r2SCAN+rVV10 predicts that Sr3TaP3O in Pnma has an elastic tensor component C11 of 105 GPa, an elastic tensor component C12 of 27.9 GPa, an elastic tensor component C13 of 22.6 GPa, an elastic tensor component C22 of 120 GPa, an elastic tensor component C23 of 36.2 GPa and an elastic tensor component C33 of 91.4 GPa.
r2SCAN+rVV10 with HSE06 band edges predicts that the orthorhombic Ag₂SiO₃(010)/hexagonal BN(0001) heterojunction has an E_v(Ag₂SiO₃) - E_v(BN) of -0.61 eV and an E_c(Ag₂SiO₃) - E_c(BN) of -4.11 eV.
r2SCAN+rVV10 predicts that SrPbZn₂O₂S₂ in P3m1 (uniaxial strain ε = -1.2% along [112̄0]) has a calculated band gap of 2.71 eV.
PBEsol gives YAl2GaN4 in Cmmm (remark: doubtful) a CBM effective mass of 0.33 m0.
r2SCAN predicts that Y₂Pd₃Ag₄ in C2/m has a Fermi-level density of states of 0.41 per eV per atom.
strained cells' levels (r2SCAN, without spin-orbit coupling) predicts that Sb2TeSe2 in Pnma (temperature: 600, bands: hse06, carriers: electrons, doping: 19) has an electron deformation potential of 2.5 eV.
r2SCAN+rVV10 predicts that C15H15NO4 in P-1 has a closest H–O contact distance of 0.98 Å, a closest C–H contact distance of 1.08 Å, a closest C–O contact distance of 1.22 Å, a closest C–N contact distance of 1.32 Å and a NN C–C separation of 1.33 Å.
r2SCAN gives MnSc₃S₆ in R3 an EFG tensor eigenvalue V_zz for Mn of -0.10 ×10²¹ V/m², a quadrupole asymmetry parameter for manganese of 0.00, a Mn quadrupolar coupling magnitude of 0.807 MHz and a max. NQR freq. (Mn) of 0.242 MHz.